Task: estimate the HSE result for monoclinic PuSr2Cs2O6 [No. 12].
Answer: theoretical energy band gap 2.67 eV

Task: estimate the HSE result for monoclinic HgAsF7 [No. 14].
Answer: theoretical energy band gap 4.59 eV

Task: estimate the HSE result for Ag3PdBr2Cl6 [C2/m].
Answer: theoretical energy band gap 0.00 eV

Task: estimate the r²SCAN result for the (110) surface of tetragonal GeSiC [No. 109] (14.2 Å film).
Answer: theoretical energy band gap 0.21 eV

Q: What does HSE give for tetragonal PbTl2I2Br2 [No. 139]?
A: The theoretical energy band gap is 2.54 eV.

Q: What does HSE06+D3 give for AgBS2 [C2/c] (-3% biaxial strain in the (001) plane, other dimensions held)?
A: The theoretical energy band gap is 2.57 eV.

Q: What does HSE give for monoclinic MnCaGe2O7 [No. 5]?
A: The theoretical energy band gap is 2.70 eV.

Q: What does HSE give for rhombohedral ZnCaBr2 [No. 166] (on the lattice of CaHgBr2)?
A: The theoretical energy band gap is 2.95 eV.

Task: estimate the LAK result for GaAl5Sb6 [C222].
Answer: theoretical energy band gap 1.44 eV

Task: estimate the HSE result for Ga2BiSb [I-42d].
Answer: theoretical energy band gap 0.00 eV

Task: estimate the HISS result for the (100) surface of tetragonal MoTi4N4 [No. 87] (13.2 Å film).
Answer: theoretical energy band gap 0.00 eV

Task: estimate the HSE result for triclinic C16H12ClNOS [No. 2].
Answer: theoretical energy band gap 3.80 eV

Q: What does r²SCAN give for CuAu3Al2 [Imma]?
A: The theoretical energy band gap is 0.00 eV.

Q: What does HSE give for monoclinic BiSbC3H6Te2Cl2 [No. 6]?
A: The theoretical energy band gap is 1.53 eV.

Task: estimate the HSE result for hexagonal Ag2Ni3Ba [No. 191] (on the lattice of BaPt3Ag2).
Answer: theoretical energy band gap 0.00 eV

Task: estimate the HSE result for triclinic La2Ta2TeO24P4S [No. 1].
Answer: theoretical energy band gap 4.05 eV

Q: What does r2SCAN+D3(BJ) give for monoclinic Sn3CdMg2O6 [No. 8] (+4.5% shear strain between [100] and [010])?
A: The theoretical energy band gap is 1.93 eV.

Q: What does HSE give for monoclinic AsP3 [No. 6]?
A: The theoretical energy band gap is 0.56 eV.

Task: estimate the GGA-PBEsol result for orthorhombic W2B3 [No. 63] (on the lattice of Cr2B3).
Answer: theoretical energy band gap 0.00 eV

Q: What does DSH give for orthorhombic YMgNO [No. 29]?
A: The theoretical energy band gap is 2.29 eV.

Q: What does r²SCAN give for CoCuAl [Imma]?
A: The theoretical energy band gap is 0.00 eV.

Experiment gives CsGeB3O7 (Pna21) a band gap of 5.76 eV.
Q: What does HSEsol give for CsGeB3O7 [Pna21]?
A: The theoretical energy band gap is 6.74 eV.

In experiments on GaF3 (rhombohedral, R-3c), the band gap is 9.6 eV.
Q: What does HSE give for orthorhombic GaF3 [No. 63]?
A: The theoretical energy band gap is 7.73 eV.

Task: estimate the HSE result for orthorhombic AlZnAsSe [No. 31].
Answer: theoretical energy band gap 2.55 eV

Q: What does HSE give for CsScSiS4 [P21/m]?
A: The theoretical energy band gap is 3.00 eV.

Task: estimate the HSE result for monoclinic MnRa2Br6 [No. 14].
Answer: theoretical energy band gap 4.82 eV

Q: What does HSE give for monoclinic Nb5Te8 [No. 12]?
A: The theoretical energy band gap is 0.00 eV.

Q: What does HSE give for ZnAl6SiN8 [P-42m] (on the lattice of ZnGa6SiN8)?
A: The theoretical energy band gap is 3.73 eV.

Q: What does MS0 give for tetragonal GaInCdGeN4 [No. 82]?
A: The theoretical energy band gap is 0.76 eV.

Task: estimate the HSE06 with spin-orbit coupling result for hexagonal LaHBr2 [No. 194].
Answer: theoretical energy band gap 4.87 eV

Task: estimate the evGW@r2SCAN result for cubic VRb3Te4 [No. 217] (on the lattice of K3VTe4).
Answer: theoretical energy band gap 2.74 eV

Q: What does HSE give for Cs4Rb2BiAs [P-6m2]?
A: The theoretical energy band gap is 0.39 eV.